{"formula": "NiBa₂P", "sg": "Imm2", "xc": "r2SCAN+rVV10", "energy above the ground-state hull [meV/atom]": 129, "cohesive energy E_c [eV per atom]": 3.89, "DOS at E_F [per eV per atom]": 0.34, "band value of the electronic specific heat coefficient [mJ/(mol K²)]": 3.20, "crystallographic density D_x [g/cc]": 4.21}